DFT results

Calculations on Pt$_3$In$_2$Bi (space group Cmcm) with r2SCAN yield an absorptive part of the interband relative permittivity at 0.5 eV of 136, an absorptive part of the interband relative permittivity at 0.75 eV of 63, an absorptive part of the interband relative permittivity at 1 eV of 40, an absorptive part of the interband relative permittivity at 1.25 eV of 26, an absorptive part of the interband relative permittivity at 1.5 eV of 18 and an absorptive part of the interband relative permittivity at 2 eV of 14. Calculations on Mo$_2$Co$_3$Ga (space group P6$_3$/mmc) with r2SCAN yield an absorptive part of the interband relative permittivity at 3 eV of 22 and an absorptive part of the interband relative permittivity at 5 eV of 8.3. With r2SCAN, we obtain for Y$_3$PdGe$_3$ (space group C2/m) an absorptive part of the interband relative permittivity at 0.5 eV of 48, an absorptive part of the interband relative permittivity at 0.75 eV of 39, an absorptive part of the interband relative permittivity at 1 eV of 29, an absorptive part of the interband relative permittivity at 1.25 eV of 16, an absorptive part of the interband relative permittivity at 1.5 eV of 12 and an absorptive part of the interband relative permittivity at 2 eV of 14. With r2SCAN, we obtain for DyPtIn (space group P-62m) an absorptive part of the interband relative permittivity at 3 eV of 11 and an absorptive part of the interband relative permittivity at 5 eV of 8.2.